Formula; Space group; Theory; Result
Mg3YZn3; P63/m; r²SCAN; "unit cell volume 279.9 Å³; number of formula units Z 2"
Ta3NbCo8; P3m1; PET-OMat-S (machine-learned potential); "unit cell volume 151.8 Å³; number of formula units Z 1; volume per atom 12.65 Å³"
silver nickel oxide (Ag2NiO2); C2/m, no. 12; r²SCAN; "unit cell volume (Z = 2) 119.4 Å³; volume per atom 11.94 Å³"
Cd3Hg3S4Se2; P3m1, no. 156; PET-OMAD-S+D3(BJ) (machine-learned potential); unit cell volume (12 atoms) 304.1 Å³
Cs4Mn3(AsF6)F9; Cmcm; r²SCAN+U; "unit cell volume 1760 Å³; number of formula units Z 4"
cobalt silicide (Co5Si); P-3m1, no. 164; r²SCAN; "unit cell volume (6 atoms) 65.07 Å³; volume per atom 10.85 Å³"
ordered GeS0.4Se0.6; R-3m, no. 166; LDA; "unit cell volume (hexagonal axes) 617.6 Å³; number of atoms in the cell 30"
zirconium titanium palladium antimonide (ZrTi2Pd4Sb4); Pm, no. 6; r²SCAN; "unit cell volume 219.6 Å³; number of formula units Z 1; volume per atom 19.96 Å³"
SiGe; P3m1; LDA; unit cell volume (8 atoms) 164.6 Å³
IBr5Cl4; I4, no. 79; rev-vdW-DF2; "unit cell volume (Z = 2) 697.0 Å³; volume per atom 34.85 Å³"
Sc4GaC2Bi; P-6m2, no. 187; r²SCAN; "unit cell volume (Z = 1) 144.1 Å³; volume per atom 18.01 Å³"
Pt7I8Br6; Cmce; r²SCAN; "unit cell volume 2876 Å³; number of formula units Z 4; volume per atom 34.24 Å³"
Sr3AsClBr2; P4/mmm, no. 123; r²SCAN; "unit cell volume 238.4 Å³; number of formula units Z 1; volume per atom 34.06 Å³"
ordered PtSi0.25Ge0.75; Pm, no. 6; GGA-PBE; "unit cell volume 132.8 Å³; number of atoms in the cell 8"
In2TeSe; P-3m1, no. 164; rev-vdW-DF2; "unit cell volume 264.8 Å³; number of formula units Z 2"
Fe2P3Se; Pm; r²SCAN; "unit cell volume 82.38 Å³; number of formula units Z 1"
rubidium sodium manganese oxide (RbNa2MnO4); I-4, no. 82; r²SCAN; unit cell volume (Z = 2) 269.4 Å³
Pt3CTe; Pc, no. 7; r²SCAN+rVV10; "unit cell volume 1052 Å³; number of formula units Z 12"
GeBi2S2Te2; Imm2, no. 44; r²SCAN; "unit cell volume (Z = 2) 427.7 Å³; volume per atom 30.55 Å³"
bcc La; -; GGA-PBEsol; "unit cell volume 70.03 Å³; number of atoms in the cell 2"
gold scandium oxide (AuScO2); R-3m, no. 166; r²SCAN+D3(BJ); "unit cell volume (hexagonal axes) 163.7 Å³; number of formula units Z 3"
Nb6Pt3CuNi2; C2/m; HSE06; "unit cell volume 363.4 Å³; number of atoms in the cell 24"
CaLuCo2Ge2; C2/m; N12; unit cell volume (12 atoms) 208.1 Å³
Al2Ga2P3As; Cm, no. 8; r²SCAN; unit cell volume (16 atoms) 335.6 Å³
CaNi(CN)2; R-3m, no. 166; r²SCAN+rVV10; "unit cell volume (hexagonal axes) 283.7 Å³; number of atoms in the cell 18"
lead zirconium titanium oxide (Pb8ZrTi7O32); Fmm2, no. 42; HSE06; "unit cell volume 2331 Å³; number of formula units Z 4; volume per atom 12.14 Å³"
Li2BeF4; R-3; r²SCAN+rVV10; "unit cell volume (hexagonal axes, 126 atoms) 1331 Å³; volume per atom 10.56 Å³"
thallium magnesium telluride (Tl2Mg3Te4); Pm, no. 6; r²SCAN+rVV10; unit cell volume (Z = 1) 308.0 Å³
AlB2-type NbB2; -; GGA-PBEsol; "unit cell volume 27.22 Å³; number of formula units Z 1; volume per atom 9.074 Å³"
Heusler LiAg2Sn; -; LAK; "unit cell volume (16 atoms) 317.3 Å³; volume per atom 19.83 Å³"
NiZnN2Cl2; Amm2, no. 38; rev-vdW-DF2; "unit cell volume 182.3 Å³; number of atoms in the cell 12; volume per atom 15.19 Å³"
lithium vanadium oxide (LiVO2); Cm, no. 8; r²SCAN+rVV10; "unit cell volume 200.6 Å³; number of atoms in the cell 24; volume per atom 8.360 Å³"